Simulation summary

crystal, symmetry, theory, result
tetragonal FeNiIr2, No. 119, DFT (r2SCAN), shear modulus 121 GPa; Young's modulus E 317 GPa; Poisson's ratio 0.31; theoretical density 16.1 g/cc; bulk modulus (K) 271 GPa; universal anisotropy index A^U 0.60
monoclinic Ga2Si2O7, No. 14, DFT (r2SCAN), shear modulus 71 GPa; Young's modulus E 181 GPa
orthorhombic CoTe3, No. 58, r²SCAN+rVV10, shear modulus 41 GPa; Young's modulus E 102 GPa
monoclinic AgGeTaO5, No. 15, DFT (r2SCAN), shear modulus 39.4 GPa; Young's modulus E 105 GPa; Poisson's ratio 0.33; theoretical density 6.97 g/cc; bulk modulus (K) 85.8 GPa; universal anisotropy index A^U 3.2